Computed values

AgTaO₃ in R3c was studied in r²SCAN, where its bulk over shear modulus equals 2.47, its longitudinal sound speed equals 5.52 km/s, its transverse sound speed equals 2.83 km/s, its mean sound speed equals 3.17 km/s, its Debye temperature equals 411 K and its minimum lattice thermal conductivity equals 1.2 W/(m K).

Ba₆PdPtAu in P3̄1c was studied in r²SCAN (remark: metallic, and in good metals electrons carry most of the heat), where its bulk over shear modulus equals 2.12, its longitudinal sound speed equals 2.49 km/s, its transverse sound speed equals 1.34 km/s, its mean sound speed equals 1.49 km/s, its Debye temperature equals 125 K and its minimum lattice thermal conductivity equals 0.23 W/(m K).

Within r2SCAN+rVV10, Ba₂AgAs in Fm3̄m is found to have a bulk over shear modulus of 1.61, a longitudinal sound speed of 3.35 km/s, a transverse sound speed of 1.95 km/s, a mean sound speed of 2.17 km/s, a Debye temperature of 204 K and a minimum lattice thermal conductivity of 0.40 W/(m K).

Within r²SCAN, ZrAs₂O₇ in C2/c is found to have a bulk over shear modulus of 1.76, a longitudinal sound speed of 5.87 km/s, a transverse sound speed of 3.34 km/s, a mean sound speed of 3.71 km/s, a Debye temperature of 456 K and a minimum lattice thermal conductivity of 1.2 W/(m K).

Within r²SCAN, Zr3Al5 in Cmcm (remark: metallic, and in good metals electrons carry most of the heat) is found to have a bulk over shear modulus of 1.83, a longitudinal sound speed of 6.47 km/s, a transverse sound speed of 3.64 km/s, a mean sound speed of 4.05 km/s, a Debye temperature of 458 K and a minimum lattice thermal conductivity of 1.1 W/(m K).

Sr8Mn2FeN8 in C2/m was studied in r²SCAN (remark: metallic, and in good metals electrons carry most of the heat), where its bulk over shear modulus equals 1.84, its longitudinal sound speed equals 5.01 km/s, its transverse sound speed equals 2.81 km/s, its mean sound speed equals 3.13 km/s, its Debye temperature equals 349 K and its minimum lattice thermal conductivity equals 0.83 W/(m K).

Ba2Ca3Pt2 in C2/m was studied in r²SCAN (remark: metallic, and in good metals electrons carry most of the heat), where its bulk over shear modulus equals 1.82, its longitudinal sound speed equals 2.54 km/s, its transverse sound speed equals 1.43 km/s, its mean sound speed equals 1.59 km/s, its Debye temperature equals 146 K and its minimum lattice thermal conductivity equals 0.29 W/(m K).

Within r²SCAN, SrAu4Ga8Si in P4mm (remark: metallic, and in good metals electrons carry most of the heat) is found to have a bulk over shear modulus of 3.78, a longitudinal sound speed of 3.56 km/s, a transverse sound speed of 1.57 km/s, a mean sound speed of 1.77 km/s, a Debye temperature of 197 K and a minimum lattice thermal conductivity of 0.52 W/(m K).

In₂Ta₂NbS₆ in R32 was studied in r²SCAN (remark: metallic, and in good metals electrons carry most of the heat), where its bulk over shear modulus equals 1.27, its longitudinal sound speed equals 3.37 km/s, its transverse sound speed equals 2.09 km/s, its mean sound speed equals 2.31 km/s, its Debye temperature equals 243 K and its minimum lattice thermal conductivity equals 0.53 W/(m K).

NbCo₄Ga₃ in R3̄m was studied in r²SCAN (remark: metallic, and in good metals electrons carry most of the heat), where its bulk over shear modulus equals 2.26, its longitudinal sound speed equals 5.71 km/s, its transverse sound speed equals 3.01 km/s, its mean sound speed equals 3.37 km/s, its Debye temperature equals 434 K and its minimum lattice thermal conductivity equals 1.2 W/(m K).

ZnMnZrS4 in Imma was studied in r²SCAN, where its bulk over shear modulus equals 2.43, its longitudinal sound speed equals 5.45 km/s, its transverse sound speed equals 2.81 km/s, its mean sound speed equals 3.15 km/s, its Debye temperature equals 343 K and its minimum lattice thermal conductivity equals 0.82 W/(m K).

Within r2SCAN+rVV10, Ba₂VSe₅ in Cm (remark: metallic, and in good metals electrons carry most of the heat) is found to have a bulk over shear modulus of 2.19, a longitudinal sound speed of 3.33 km/s, a transverse sound speed of 1.77 km/s, a mean sound speed of 1.98 km/s, a Debye temperature of 190 K and a minimum lattice thermal conductivity of 0.40 W/(m K).

Within r²SCAN, Sc2Ru4Ga3 in C2/m (remark: metallic, and in good metals electrons carry most of the heat) is found to have a bulk over shear modulus of 2.43, a longitudinal sound speed of 5.44 km/s, a transverse sound speed of 2.80 km/s, a mean sound speed of 3.14 km/s, a Debye temperature of 378 K and a minimum lattice thermal conductivity of 1.0 W/(m K).

Within r2SCAN+rVV10, Ba8RhPt3 in R-3m (remark: metallic, and in good metals electrons carry most of the heat) is found to have a bulk over shear modulus of 2.21, a longitudinal sound speed of 2.06 km/s, a transverse sound speed of 1.09 km/s, a mean sound speed of 1.22 km/s, a Debye temperature of 103 K and a minimum lattice thermal conductivity of 0.19 W/(m K).

Sm₂Mo₂O₇ in I4₁/a was studied in r2SCAN+U, where its bulk over shear modulus equals 2.18, its longitudinal sound speed equals 6.65 km/s, its transverse sound speed equals 3.55 km/s, its mean sound speed equals 3.96 km/s, its Debye temperature equals 503 K and its minimum lattice thermal conductivity equals 1.4 W/(m K).

Within r²SCAN, Mg₂AlSbO₆ in R3 is found to have a bulk over shear modulus of 1.69, a longitudinal sound speed of 8.45 km/s, a transverse sound speed of 4.86 km/s, a mean sound speed of 5.40 km/s, a Debye temperature of 746 K and a minimum lattice thermal conductivity of 2.2 W/(m K).

Within r²SCAN, Mg₅Ag₂ in Ibam (remark: metallic, and in good metals electrons carry most of the heat) is found to have a bulk over shear modulus of 3.49, a longitudinal sound speed of 4.31 km/s, a transverse sound speed of 1.96 km/s, a mean sound speed of 2.21 km/s, a Debye temperature of 241 K and a minimum lattice thermal conductivity of 0.62 W/(m K).

PdAu₂Bi in Pmmn was studied in r²SCAN (remark: metallic, and in good metals electrons carry most of the heat), where its bulk over shear modulus equals 5.19, its longitudinal sound speed equals 3.03 km/s, its transverse sound speed equals 1.19 km/s, its mean sound speed equals 1.35 km/s, its Debye temperature equals 148 K and its minimum lattice thermal conductivity equals 0.41 W/(m K).

Within r²SCAN, LiScO₂ in I4₁/amd is found to have a bulk over shear modulus of 1.50, a longitudinal sound speed of 8.49 km/s, a transverse sound speed of 5.04 km/s, a mean sound speed of 5.58 km/s, a Debye temperature of 768 K and a minimum lattice thermal conductivity of 2.2 W/(m K).

Within r²SCAN, BaGeTeO6 in P-31c is found to have a bulk over shear modulus of 2.15, a longitudinal sound speed of 5.62 km/s, a transverse sound speed of 3.01 km/s, a mean sound speed of 3.37 km/s, a Debye temperature of 409 K and a minimum lattice thermal conductivity of 1.1 W/(m K).

LaY₃Ni₈ in R3m was studied in r²SCAN (remark: metallic, and in good metals electrons carry most of the heat), where its bulk over shear modulus equals 2.67, its longitudinal sound speed equals 4.84 km/s, its transverse sound speed equals 2.42 km/s, its mean sound speed equals 2.71 km/s, its Debye temperature equals 325 K and its minimum lattice thermal conductivity equals 0.87 W/(m K).

La2Ni3PdGa2 in P3m1 was studied in r²SCAN (remark: metallic, and in good metals electrons carry most of the heat), where its bulk over shear modulus equals 2.79, its longitudinal sound speed equals 4.16 km/s, its transverse sound speed equals 2.05 km/s, its mean sound speed equals 2.30 km/s, its Debye temperature equals 257 K and its minimum lattice thermal conductivity equals 0.65 W/(m K).

U3O8(OH)2 in P-1 was studied in r²SCAN, where its bulk over shear modulus equals 2.19, its longitudinal sound speed equals 3.75 km/s, its transverse sound speed equals 2.00 km/s, its mean sound speed equals 2.23 km/s, its Debye temperature equals 273 K and its minimum lattice thermal conductivity equals 0.73 W/(m K).

Y2RuCu3Ga4 in P-4m2 was studied in r²SCAN (remark: metallic, and in good metals electrons carry most of the heat), where its bulk over shear modulus equals 2.26, its longitudinal sound speed equals 4.97 km/s, its transverse sound speed equals 2.62 km/s, its mean sound speed equals 2.93 km/s, its Debye temperature equals 340 K and its minimum lattice thermal conductivity equals 0.86 W/(m K).